CdGeSe (P3m1, trigonal) by LDA → volume of the unit cell 63.32 Å³, number of atoms in the cell 3, volume per atom 21.11 Å³
LaCo2As2 (P4/nmm) by r2SCAN → volume of the unit cell 167.0 Å³, number of atoms in the cell 10, volume per atom 16.70 Å³
Hf3BC3 (P4/mmm, tetragonal) by BLYP → volume of the unit cell 86.58 Å³, number of formula units Z 1
InRb3P2 (Ibam, orthorhombic) by MACE-MPA-0 (machine-learned potential) → volume of the unit cell (24 atoms) 850.3 Å³
CsLuAg8Sb4 (C2/m) by PET-OMAD-S (machine-learned potential) → volume of the unit cell (28 atoms) 632.9 Å³
Au3MoP2 (P2_1/m, monoclinic) by r2SCAN+rVV10 → volume of the unit cell 829.9 Å³, number of atoms in the cell 48
HgPbSnSe3 (P3m1) by PBEsol → volume of the unit cell (Z = 1) 154.7 Å³, volume per atom 25.79 Å³
InTlN2 (Cm, monoclinic) by PBEsol → volume of the unit cell (16 atoms) 260.8 Å³, volume per atom 16.30 Å³
ZnAg3Y2 (Fmmm, orthorhombic) by r2SCAN → volume of the unit cell 1029 Å³, number of formula units Z 8
IrIn6TeSe (P-62c, hexagonal) by r2SCAN → volume of the unit cell (Z = 2) 453.9 Å³
ordered Ba1.5Ca0.5PbO4 (P-3m1, trigonal) by r2SCAN → volume of the unit cell (14 atoms) 259.2 Å³
Sn2PtBa (R-3m, rhombohedral) by r2SCAN+SOC → volume of the unit cell (hexagonal axes) 340.7 Å³, number of atoms in the cell 12, volume per atom 28.40 Å³
Zr3Ga2ScN6 (C2/m, monoclinic) by PBEsol → volume of the unit cell 270.0 Å³, number of formula units Z 2
Pb2BI7 (P1, triclinic) by r2SCAN+rVV10 → volume of the unit cell (10 atoms) 467.7 Å³
Sr2CuO2Br2 (I4/mmm) by PET-OMat-S (machine-learned potential) → volume of the unit cell (Z = 2) 299.6 Å³, volume per atom 21.40 Å³
AlPtCoTi (I-4m2, tetragonal) by HISS → volume of the unit cell (Z = 2) 107.0 Å³
wurtzite CuCl (P6_3mc, hexagonal) by MACE-MPA-0+D3(BJ) (machine-learned potential) → volume of the unit cell 75.39 Å³, number of formula units Z 2
Ga3PdV4 (P-4m2, tetragonal) by PBEsol → volume of the unit cell 109.1 Å³, number of atoms in the cell 8
cubic perovskite AlLaO3 by PBE → volume of the unit cell 55.80 Å³, number of atoms in the cell 5
AgCo2Ir (R-3m, rhombohedral) by PBEsol → volume of the unit cell (hexagonal axes) 313.4 Å³, number of formula units Z 6
TiSiO4 (P2_1, monoclinic) by PBEsol → volume of the unit cell 420.4 Å³, number of formula units Z 4
TiPt2S3Se3 (P3m1) by rVV10 → volume of the unit cell 187.9 Å³, number of atoms in the cell 9
VGa4O8 (C2/m, monoclinic) by r2SCAN+U → volume of the unit cell (Z = 2) 286.0 Å³
AgLaCuGa2 (I-4m2) by PBEsol → volume of the unit cell (10 atoms) 192.4 Å³